First-principles data

Zr3Ir (Pm-3n) by r2SCAN meta-GGA → unit-cell volume (Z = 2) 157.9 Å³
ZrTa6Sn6 (P6/mmm) by r2SCAN meta-GGA → unit cell volume (13 atoms) 270.4 Å³
Sr2ZnO2Br2 (I4/mmm) by HSEsol → cell volume V (14 atoms) 272.2 Å³
Mg2Zn2S3Se (Pmm2) by PET-OMat-S (machine-learned potential) → unit-cell volume 180.0 Å³, number of atoms in the cell 8
CoMo₄Ru₃ (I4/mmm, no. 139) by SevenNet-0 (machine-learned potential) → unit cell volume (Z = 2) 231.9 Å³
U3Pt3Sb4 (I-43d) by r2SCAN meta-GGA → unit cell volume 936.0 Å³, number of formula units Z 4, volume per atom 23.40 Å³
Cs2Sr2PAs (P4mm) by HSE06 hybrid DFT → unit cell volume 242.3 Å³, number of formula units Z 1
PbS₆Ti₂Zr (P4/mmm, no. 123) by SevenNet-0 (machine-learned potential) (remark: doubtful: it relaxed to a cell whose proportions differ from the given one's by over 8%) → cell volume V (Z = 1) 198.8 Å³
full-Heusler Co₂FeIn by DFT (PBEsol) → conventional cell volume (Z = 4) 204.3 Å³
FeNa₂O₄Sc (P2/m, no. 10) by r2SCAN+U → unit cell volume (8 atoms) 88.96 Å³
La₄P₃Se (I4/mmm, no. 139) by DFT (PBEsol) → conventional cell volume (Z = 2) 429.1 Å³, volume per atom 26.82 Å³
AgInSe₄Zn₂ (I4̄2m, no. 121) by PBEsol+D3(BJ) → unit cell volume 393.5 Å³, number of formula units Z 2, volume per atom 24.59 Å³